First-principles data

Pd<sub>8</sub>Sc<sub>3</sub>Sn<sub>4</sub>Y in #166
functional: r²SCAN
distance between the nearest scandium and palladium atoms: 2.68 angstrom
distance between the nearest palladium and tin atoms: 2.77 angstrom
distance between the nearest yttrium and palladium atoms: 2.98 angstrom

Cr<sub>2</sub>Mn<sub>7</sub>Sc<sub>3</sub> in #5
functional: r²SCAN
distance between the nearest chromium and manganese atoms: 2.49 angstrom
distance between nearest manganese atoms: 2.52 angstrom
distance between the nearest scandium and chromium atoms: 2.93 angstrom
distance between the nearest scandium and manganese atoms: 2.93 angstrom

I<sub>2</sub>O<sub>2</sub>W in #123
functional: r2SCAN+rVV10
distance between the nearest tungsten and oxygen atoms: 1.89 angstrom
distance between the nearest tungsten and iodine atoms: 2.70 angstrom

C<sub>24</sub>H<sub>24</sub>N<sub>2</sub>O<sub>2</sub> in #2
functional: r2SCAN+rVV10
distance between the nearest carbon and hydrogen atoms: 1.09 angstrom
distance between the nearest carbon and nitrogen atoms: 1.16 angstrom
distance between the nearest carbon and oxygen atoms: 1.21 angstrom
distance between nearest carbon atoms: 1.36 angstrom

Br<sub>8</sub>CaRb<sub>6</sub> in #148
functional: r2SCAN+rVV10
distance between the nearest calcium and bromine atoms: 2.91 angstrom
distance between the nearest rubidium and bromine atoms: 3.41 angstrom

GaMgTe<sub>3</sub> in #11
functional: r2SCAN+rVV10
distance between the nearest gallium and tellurium atoms: 2.59 angstrom
distance between the nearest magnesium and tellurium atoms: 2.84 angstrom

Ir<sub>2</sub>NiO<sub>6</sub> in #136
functional: r2SCAN+U
distance between the nearest iridium and oxygen atoms: 1.92 angstrom
distance between the nearest nickel and oxygen atoms: 1.97 angstrom

Rb2Tl2Br5 in Ima2
functional: r2SCAN+rVV10
distance between the nearest thallium and bromine atoms: 2.84 angstrom
distance between the nearest rubidium and bromine atoms: 3.43 angstrom

Br<sub>5</sub>RbTc in #15
functional: r2SCAN+rVV10
distance between the nearest technetium and bromine atoms: 2.49 angstrom
distance between the nearest rubidium and bromine atoms: 3.31 angstrom

C<sub>14</sub>H<sub>13</sub>ClCuN<sub>2</sub>O<sub>6</sub> in #2
functional: r2SCAN+rVV10
distance between the nearest hydrogen and oxygen atoms: 0.99 angstrom
distance between the nearest hydrogen and carbon atoms: 1.08 angstrom
distance between the nearest carbon and oxygen atoms: 1.22 angstrom
distance between the nearest nitrogen and carbon atoms: 1.34 angstrom
distance between nearest carbon atoms: 1.38 angstrom
distance between the nearest nitrogen and copper atoms: 1.96 angstrom

CaGaSr in #62
functional: r²SCAN
distance between the nearest strontium and gallium atoms: 3.42 angstrom

Y4AuPSe2 in P2/m
functional: r²SCAN
distance between the nearest yttrium and phosphorus atoms: 2.82 angstrom
distance between the nearest yttrium and gold atoms: 2.88 angstrom
distance between the nearest yttrium and selenium atoms: 2.91 angstrom

NpI3Br in Cmcm
functional: r2SCAN+rVV10
distance between the nearest neptunium and bromine atoms: 2.65 angstrom
distance between the nearest neptunium and iodine atoms: 2.90 angstrom

Pt<sub>7</sub>Si<sub>4</sub>Y<sub>3</sub> in #12
functional: r²SCAN
distance between the nearest platinum and silicon atoms: 2.41 angstrom
distance between the nearest yttrium and silicon atoms: 2.94 angstrom

CaPdGa in P-62m
functional: r²SCAN
distance between the nearest palladium and gallium atoms: 2.69 angstrom
distance between the nearest calcium and palladium atoms: 2.91 angstrom

BSeTa in #166
functional: r2SCAN+rVV10
distance between nearest boron atoms: 1.87 angstrom
distance between the nearest tantalum and boron atoms: 2.42 angstrom
distance between the nearest tantalum and selenium atoms: 2.58 angstrom

N<sub>4</sub>SmTb<sub>2</sub>Y in #10
functional: r²SCAN
distance between the nearest terbium and nitrogen atoms: 2.46 angstrom
distance between the nearest yttrium and nitrogen atoms: 2.47 angstrom
distance between the nearest samarium and nitrogen atoms: 2.49 angstrom

Ca<sub>2</sub>Cl<sub>5</sub>In in #63
functional: r2SCAN+rVV10
distance between the nearest calcium and chlorine atoms: 2.68 angstrom
distance between the nearest indium and chlorine atoms: 2.91 angstrom

F<sub>8</sub>Hg<sub>2</sub>KY in #47
functional: r²SCAN
distance between the nearest yttrium and fluorine atoms: 2.24 angstrom
distance between the nearest mercury and fluorine atoms: 2.29 angstrom
distance between the nearest potassium and fluorine atoms: 2.51 angstrom

C<sub>3</sub>H<sub>5</sub>CdCl<sub>3</sub>N<sub>2</sub> in #15
functional: r2SCAN+rVV10
distance between the nearest nitrogen and hydrogen atoms: 1.04 angstrom
distance between the nearest carbon and hydrogen atoms: 1.08 angstrom
distance between the nearest hydrogen and chlorine atoms: 2.10 angstrom
distance between the nearest cadmium and chlorine atoms: 2.54 angstrom

Ag<sub>8</sub>Mg<sub>3</sub>Sr<sub>3</sub> in #71
functional: r²SCAN
distance between the nearest magnesium and silver atoms: 2.78 angstrom
distance between the nearest strontium and silver atoms: 3.28 angstrom

NiSn<sub>2</sub>Sr in #62
functional: r²SCAN
distance between the nearest nickel and tin atoms: 2.50 angstrom
distance between the nearest strontium and tin atoms: 3.43 angstrom

AgInZrS4 in Imma
functional: r²SCAN
distance between the nearest silver and sulfur atoms: 2.51 angstrom
distance between the nearest zirconium and sulfur atoms: 2.57 angstrom
distance between the nearest indium and sulfur atoms: 2.60 angstrom

AsBa<sub>4</sub>H<sub>5</sub> in #12
functional: r2SCAN+rVV10
distance between the nearest barium and hydrogen atoms: 2.57 angstrom
distance between the nearest barium and arsenic atoms: 3.13 angstrom

Br<sub>2</sub>CuFRb in #11
functional: r2SCAN+U+rVV10
distance between the nearest copper and fluorine atoms: 1.84 angstrom
distance between the nearest copper and bromine atoms: 2.36 angstrom
distance between the nearest rubidium and fluorine atoms: 2.68 angstrom

AsFrNa<sub>2</sub>S<sub>4</sub> in #121
functional: r2SCAN+rVV10
distance between the nearest arsenic and sulfur atoms: 2.17 angstrom
distance between the nearest sodium and sulfur atoms: 2.83 angstrom
distance between the nearest francium and sulfur atoms: 3.52 angstrom

CuKSe<sub>2</sub>TeTi in #63
functional: r2SCAN+rVV10
distance between the nearest copper and selenium atoms: 2.36 angstrom
distance between the nearest copper and tellurium atoms: 2.55 angstrom
distance between the nearest titanium and selenium atoms: 2.60 angstrom
distance between the nearest potassium and selenium atoms: 3.28 angstrom

Li2S in Pnma
functional: r²SCAN
distance between the nearest lithium and sulfur atoms: 2.40 angstrom

AgF<sub>6</sub>NiRu in #163
functional: r2SCAN+U
distance between the nearest ruthenium and fluorine atoms: 2.01 angstrom
distance between the nearest nickel and fluorine atoms: 2.02 angstrom
distance between the nearest silver and fluorine atoms: 2.44 angstrom

C<sub>2</sub>GeNiV<sub>4</sub> in #187
functional: r²SCAN
distance between the nearest vanadium and carbon atoms: 2.00 angstrom
distance between the nearest vanadium and nickel atoms: 2.54 angstrom
distance between the nearest vanadium and germanium atoms: 2.61 angstrom

Ag<sub>2</sub>Au<sub>3</sub> in #2
functional: r²SCAN
distance between nearest silver atoms: 2.89 angstrom
distance between nearest gold atoms: 2.89 angstrom
distance between the nearest silver and gold atoms: 2.90 angstrom

SrAg2SnGe in I4mm
functional: r²SCAN
distance between the nearest tin and germanium atoms: 2.65 angstrom
distance between the nearest silver and germanium atoms: 2.67 angstrom
distance between the nearest strontium and germanium atoms: 3.48 angstrom